Formula  Symmetry  Functional  Surface energy in the random phase approximation [J m-2]
ordered Ta$_{0.5}$Nb$_{0.5}$N  P$\bar{6}$m2  RPA on RPBE's orbitals, for r²SCAN's lowest face  3.25